orthorhombic GeS in Pnma, sheet, 1 layer / DFT-LDA (remark: doubtful) / cleavage energy: 0.58 J/m2
rhombohedral ZnSiS3 in R3m, no. 160, 2D sheet, 1 layer / optB88-vdW / cleavage energy: 0.46 J/m2
rhombohedral graphite (carbon), 2D sheet, 1 layer / rev-vdW-DF2 / cleavage energy: 0.36 J/m2
P-copper tungsten sulfide, 2D sheet, 4 layers / optB88-vdW / cleavage energy: 0.36 J/m2
monoclinic HfTiAs2Br2 in Pm, no. 6, 2D sheet, 1 layer / DFT-LDA / cleavage energy: 0.33 J/m2
rhombohedral bismuth sulfide in R-3m, no. 166, 2D sheet, 2 layers / r2SCAN+D3(BJ) / cleavage energy: 0.31 J/m2
2H beta-gallium selenide, 2D sheet, 2 layers / DFT-LDA / cleavage energy: 0.17 J/m2
Ga2TeSe in P3m1, sheet, 4 layers / PBEsol+D3(BJ) / cleavage energy: 0.51 J/m2
rhombohedral Bi2Se3 in R-3m, sheet, 3 layers / MACE-MPA-0+D3(BJ) (machine-learned potential) / cleavage energy: 0.37 J/m2
AsI3 in P-31m, sheet, 4 layers / PET-OMat-S+D3(BJ) (machine-learned potential) / cleavage energy: 0.21 J/m2
monoclinic ordered In0.25Ga0.75Se in P2_1/m, no. 11, 2D sheet, 2 layers / r2SCAN+D4 / cleavage energy: 0.23 J/m2
hexagonal ordered InSe0.5S0.5 in P6_3mc, no. 186, 2D sheet, 1 layer / PBE+D3(BJ) / cleavage energy: 0.30 J/m2
MoSeTe in P-3m1, sheet, 4 layers / PBE+D3(BJ) / cleavage energy: 0.65 J/m2
orthorhombic SnGeSeTe in Pmc2_1, no. 26, 2D sheet, 1 layer / rev-vdW-DF2 (remark: doubtful) / cleavage energy: 0.48 J/m2
triclinic ordered Al0.25In0.75Se in P1, no. 1, 2D sheet, 1 layer / rVV10 / cleavage energy: 0.41 J/m2
monoclinic In2Ga4SeS5 in Cm, no. 8, 2D sheet, 2 layers / SevenNet-l3i5+D3(BJ) (machine-learned potential) / cleavage energy: 0.28 J/m2
monoclinic ZrSn2S6 in C2/m, no. 12, 2D sheet, 2 layers / PET-OMat-S+D3(BJ) (machine-learned potential) / cleavage energy: 0.35 J/m2
monoclinic Sn2PtS2Se4 in Cm, no. 8, 2D sheet, 1 layer / PET-OMAD-S+D3(BJ) (machine-learned potential) / cleavage energy: 0.65 J/m2
rhombohedral antimony telluride in R-3m, no. 166, 2D sheet, 1 layer / DFT-LDA / cleavage energy: 0.41 J/m2
MoTe4Br in P-1, sheet, 1 layer / PBE+D3(BJ) / cleavage energy: 0.41 J/m2
CdI2-type hafnium disulfide, 2D sheet, 1 layer / DFT-LDA / cleavage energy: 0.20 J/m2
Al2SeS in P63mc, sheet, 1 layer / PBE+D3(BJ) / cleavage energy: 0.28 J/m2
4H-SnSe2 in P63mc, sheet, 5 layers / PET-MAD-S 1.6+D3(BJ) (machine-learned potential) / cleavage energy: 0.32 J/m2
monoclinic NaLiNb2Br12 in Pc, no. 7, 2D sheet, 2 layers / PET-OMat-S+D3(BJ) (machine-learned potential) / cleavage energy: 0.25 J/m2